Computed values

compound  space group  method  formation energy relative to the convex hull [meV/atom]  cohesion energy [eV atom⁻¹]  density of states at the Fermi level [per eV per atom]  bare electronic specific heat coefficient γ [mJ/(mol K²)]  calculated density [g/cc]  energy of formation including the spin-orbit interaction [eV atom⁻¹]
Sb5Se8  F-43m  r2SCAN+rVV10  93  2.92  0.43  13.1  5.10  -0.176